Calculated properties

According to r2SCAN+U, rhombohedral ZnTiW(PO$_4$)$_3$ (R3c) has a VB effective density of states at 300 K of 4.1e+20 cm^-3, an energy separation to the next valence band of the same spin of 0.00 eV and an energy offset to the valence-band maximum of the other spin channel of 2.70 eV.
According to r2SCAN+U, W2O2(PO4)(P2O7) (P-1) has a VB effective density of states at 300 K of 2.9e+20 cm^-3, an energy separation to the next valence band of the same spin of 0.04 eV and an energy offset to the valence-band maximum of the other spin channel of 2.11 eV.
At the r2SCAN meta-GGA level, orthorhombic K$_3$Yb(BO$_3$)$_2$ (Pnnm) shows a VB effective density of states at 300 K of 3.6e+20 cm^-3, an energy separation to the next valence band of the same spin of 0.00 eV and an energy offset to the valence-band maximum of the other spin channel of 0.02 eV.
According to r2SCAN+U, orthorhombic NaZnFe$_2$(PO$_4$)$_3$ (P2$_1$2$_1$2$_1$) has a VB effective density of states at 300 K of 1.2e+21 cm^-3, an energy separation to the next valence band of the same spin of 0.00 eV and an energy offset to the valence-band maximum of the other spin channel of 0.01 eV.
According to r2SCAN+U, orthorhombic AlTi$_2$O$_5$ (Cmcm) has a VB effective density of states at 300 K of 7.8e+19 cm^-3 and an energy separation to the next valence band of the same spin of 0.50 eV.
According to r2SCAN+rVV10, triclinic C$_{24}$H$_{32}$N$_2$NiO$_{10}$ (P$\bar{1}$) has a VB effective density of states at 300 K of 4.3e+20 cm^-3, an energy separation to the next valence band of the same spin of 0.11 eV and an energy offset to the valence-band maximum of the other spin channel of 0.17 eV.
According to r2SCAN+U+rVV10, Ni3(PO4)2·8H2O (C2/m) has a VB effective density of states at 300 K of 8.6e+20 cm^-3 and an energy separation to the next valence band of the same spin of 0.02 eV.
According to r2SCAN+rVV10, triclinic Lu$_6$IrBr$_{10}$ (P$\bar{1}$) has a VB effective density of states at 300 K of 1.4e+20 cm^-3, an energy separation to the next valence band of the same spin of 0.10 eV and an energy offset to the valence-band maximum of the other spin channel of 0.01 eV.
At the r2SCAN meta-GGA level, monoclinic Cs$_2$AgF$_8$ (C2/m) shows a VB effective density of states at 300 K of 2.4e+20 cm^-3, an energy separation to the next valence band of the same spin of 0.18 eV and an energy offset to the valence-band maximum of the other spin channel of 0.53 eV.
According to r2SCAN meta-GGA, rhombohedral CeCoH$_6$ (R$\bar{3}$m) has a VB effective density of states at 300 K of 2e+21 cm^-3, an energy separation to the next valence band of the same spin of 1.57 eV and an energy offset to the valence-band maximum of the other spin channel of 1.64 eV.
According to r2SCAN meta-GGA, tetragonal MgCr$_5$S$_8$ (I$\bar{4}$m2) has a VB effective density of states at 300 K of 1.7e+20 cm^-3, an energy separation to the next valence band of the same spin of 0.00 eV and an energy offset to the valence-band maximum of the other spin channel of 1.15 eV.
According to r2SCAN+rVV10, monoclinic C$_{12}$H$_9$Cl$_2$CuN$_3$S (Cc) has a VB effective density of states at 300 K of 2.2e+20 cm^-3, an energy separation to the next valence band of the same spin of 0.19 eV and an energy offset to the valence-band maximum of the other spin channel of 0.02 eV.